DFT results

Q: What does RPBE give for the (10-14) surface of PrPaC2 (space group R-3m)?
A: The RPBE adsorption energy of N is -1.11 eV.

Task: estimate the RPBE result for monoclinic Y5NiS4 (space group C2/m).
Answer: RPBE adsorption energy of N -1.66 eV

Q: What does RPBE give for the (100) surface of tetragonal NaSc3Te4 (space group I4/mmm)?
A: The RPBE adsorption energy of N is 0.05 eV.

Task: estimate the RPBE result for the (001) surface of ZrMoN (space group P4/nmm) (slab: large).
Answer: RPBE adsorption energy of N 1.48 eV